| Compound | Symmetry | Case | Theory | Remark | Result |
|---|---|---|---|---|---|
| RhRuO₄ (rhodium ruthenium oxide) | Cmmm | - | r2SCAN | - | resistivity times mean free path along worst axis 68.3 ×10⁻¹⁶ Ω m² |
| Y2Cu3Si | Pmm2 | - | r2SCAN | metallic, and in good metals electrons carry most of the heat | bulk over shear modulus 2.51; longitudinal sound speed 4.83 km/s; transverse sound speed 2.46 km/s; mean sound speed 2.76 km/s; Debye temperature 311 K; minimum lattice thermal conductivity 0.78 W/(m K) |
| TiFeIr2 | P4/mmm | - | r2SCAN | - | permittivity at 633 nm (ε1) 15; permittivity at 633 nm (ε2) 30 |
| D022 TaAl₃ | I4/mmm | - | r2SCAN, from the Fermi surface | - | mean plasma frequency 1.90 eV |
| intermetallic NbRh₂Au | P4/mmm | - | r2SCAN | - | colour CIELAB (L*) 84; colour CIELAB (a*) 0.00; colour CIELAB (b*) -1; colour CIELAB (C*) 1 |
| intermetallic Ca₆Pd₂Sn | Immm | - | r2SCAN | - | energy of formation -0.57 eV/atom |
| 3C-Ag(111) with a cubic Pd₁₆S₇(110) overlayer | - | - | r2SCAN+rVV10 | - | work of separation 2.20 J/m²; shortest distance across 2.54 Å; contact potential 0.45 eV |
| As₂Se₃ | R3̄m | - | r2SCAN+rVV10 | - | elastic constant (C11) 119 GPa; elastic constant (C12) 29.3 GPa; elastic constant (C13) 19.3 GPa; elastic constant (C33) 39.9 GPa; elastic constant (C44) 17.6 GPa; elastic constant (C14) -8.5 GPa |
| PrCu4Al8 | I4/mmm | - | r2SCAN | - | resistivity at 300 K (a) 14 μΩ cm; resistivity at 300 K (c) 13 μΩ cm |
| SrLaTi₂O₆ (strontium lanthanum titanium oxide) | Pc | - | r2SCAN+U | - | Curie temperature 17 K; mean field temperature 27 K; Curie Weiss temperature 27 K; magnon bandwidth 34 meV; spin wave stiffness 29 meV Å²; exchange stiffness 0.10 pJ/m |
| C₆H₆N₂O | P2₁/c | - | r2SCAN+rVV10 | - | field gradient Vzz (O) -14.6 ×10²¹ V/m²; field gradient's asymmetry (O) 0.41; quadrupole coupling size (O) 9.02 MHz; highest NQR line (O) 2.62 MHz |
| NiAs-type SnCu | P6₃/mmc | -2.4% biaxial strain in the (10-10) plane | r2SCAN | doubtful | energy relative to the unstrained cell 8.566 meV/atom |
| film of orthorhombic Sr₃Sn₂O₇(001) on tetragonal CuGaSe₂(103) | - | - | r2SCAN+rVV10 with HSE06 band edges | - | valence offset (film less substrate) -2.61 eV; conduction offset (film less substrate) 0.160 eV |
| intermetallic CaIrGaSn | C2/m | - | r2SCAN | - | absorption of a small sphere in water (400 to 700 nm) 19 μm²/μm³; absorption of a small sphere in water (700 to 1350 nm) 6.4 μm²/μm³ |
| Cu5AgAu4 | Pmmm | - | r2SCAN | - | nearest neighbours (Cu–Au) 2.68 Å; nearest neighbours (Cu–Ag) 2.69 Å |
| MgHfV₂O₆ (magnesium hafnium vanadium oxide) | P1 | - | r2SCAN+U | without LO-TO splitting | top optical phonon 674 cm-1 |
| AuRhSnS₃ (gold rhodium tin sulfide) | Cmcm | - | r2SCAN | - | states at Fermi level with spin-orbit coupling 0.30 per eV per atom |
| Rb2ThBr4F2 | C2/m | - | r2SCAN+rVV10 | - | energy above hull 71 meV/atom; cohesive energy 4.38 eV/atom; density 4.58 g/cm³; formation energy with spin-orbit coupling -2.633 eV/atom |
| Cm(NO3)(SO4)·3H2O | P21/m | - | r2SCAN+rVV10 | - | mean Bader basin volume (N) 5.6 Å³; mean Bader basin volume (H) 1.8 Å³; mean Bader basin volume (Cm) 16.1 Å³; mean Bader basin volume (S) 3.5 Å³; mean Bader basin volume (O) 15.1 Å³ |
| intermetallic Sc₂CoRh | P4/mmm | - | r2SCAN | - | bulk modulus 123 GPa |
| intermetallic Sc₅MgCo₄ | P4/mmm | - | r2SCAN | - | magnetisation 0.097 T; spin polarisation at Fermi level 38 % |
| I41md NbP(001) on Pa-3 FeS2(100) | - | - | r2SCAN+rVV10 | - | shortest distance across 2.35 Å |
| Y₃CoGa₃Si₂ (yttrium cobalt gallium silicide) | P6̄2m | - | r2SCAN | - | states at the Fermi level per eV per atom of its element (Y 4d) 0.36; states at the Fermi level per eV per atom of its element (Co 3d) 0.35; states at the Fermi level per eV per atom of its element (Ga 4s) 0.012; states at the Fermi level per eV per atom of its element (Ga 4p) 0.11; states at the Fermi level per eV per atom of its element (Si 3p) 0.081 |
| BaSn₂F₁₀ (barium tin fluoride) | C2/c | - | r2SCAN | - | mean Bader charge (Ba) 1.80 e; mean Bader charge (Sn) 2.84 e; mean Bader charge (F) -0.75 e |
| intermetallic Sc₃Fe₇Ga₂ | R3̄m | - | r2SCAN | - | net moment 1.09 μB/atom |
| intermetallic TiPd₃Au₄ | Immm | - | HSE06 | - | computed band gap 0.00 eV |
| HgZnTe2 | Pna21 | neutral Te vacancy (site 1 of 2), 32-atom cell | r2SCAN | - | mean outward shift of the defect site's first shell of neighbours -0.257 Å; largest shift of a host atom 2.360 Å |
| Nb3SI4Cl3 | P3m1 | - | r2SCAN+rVV10 | - | field gradient Vzz (Nb) -9.79 ×10²¹ V/m²; field gradient's asymmetry (Nb) 0.04; quadrupole coupling size (Nb) 75.7 MHz; highest NQR line (Nb) 12.6 MHz; field gradient Vzz (S) -2.82 ×10²¹ V/m²; field gradient's asymmetry (S) 0.00 |
| TiAlO₃ (titanium aluminum oxide) | Pnma | +1.5% uniaxial strain along [010] | PBEsol+DMFT | - | largest lasting moment of a d shell in the paramagnet 0.971 μB; largest instantaneous moment of a d shell 1.319 μB |
| BaAl₄Se₇ (barium aluminum selenide) | Pc | - | HSEsol | without LO-TO splitting | top optical phonon 442 cm-1 |
| SnGe₁₄Si | R3m | V_Ge⁰ (site 9 of 14), 48-atom cell | HSE06 | - | computed gap between filled and empty levels 0.000 eV; largest spin moment on one atom 0.000 μB |
| PdSb₂/SiGe(001) stack | - | - | r2SCAN | - | interface energy 0.80 J/m² |